Simulation summary

| compound | space group | method | electron effective mass [electron masses] |
|---|---|---|---|
| MgHg₂S₃ | I4̄m2, no. 119 | DFT-PBEsol | 0.08 |